First-principles data

We ran r2SCAN on orthorhombic TiGd2O5 and found that its Vzz(Ti) is 4.99 ×10²¹ V/m², its electric field gradient asymmetry η at the titanium nucleus is 0.27, its abs(CQ) for Ti is 29.8 MHz and its highest Ti NQR frequency is 6.34 MHz.
We ran r2SCANh on AlGa20Y11O48 (C2) and found that its computed Eg (direct) is 4.88 eV, its density is 5.74 g/cm^3 and its decomposition energy (negative if stable) is 29 meV per atom.
When Ta2BP (P6_3/mmc) is calculated with r2SCAN, the Vzz(Ta) is -5.66 ×10²¹ V/m², the electric field gradient asymmetry η at the tantalum nucleus is 0.00, the abs(CQ) for Ta is 434 MHz, the highest Ta NQR frequency is 93.0 MHz, the Vzz(B) is 0.21 ×10²¹ V/m² and the electric field gradient asymmetry η at the boron nucleus is 0.00.
We ran r2SCAN on Y3C (R-3m) and found that its density of states within about 0.2 eV of the Fermi energy is 1.112 states/eV per atom and its mean carrier speed at the Fermi energy is 1.769 10⁵ m/s.